AgThNTe (P4/nmm) (temperature: 600, bands: hse06, carriers: holes, doping: 19) was studied in AMSET without the carriers' screening of phonons (r²SCAN's bands fitted to HSE06's, with spin-orbit coupling), where its thermoelectric power from AMSET for 10¹⁹ holes/cm³ at 600 K equals 240 μV K⁻¹, its p-type PF_max (AMSET, 600 K) equals 4.7 μW/(cm K²), its AMSET best-axis power factor S²σ at optimal hole doping at 600 K equals 5.7 μW/(cm K²), its AMSET peak σS² along the most favorable axis divided by σS² along the least favorable axis at equal p-type doping and 600 K equals 2.1 and its ZT_max (p-type, T = 600 K, κ_ph assumed) equals 0.19.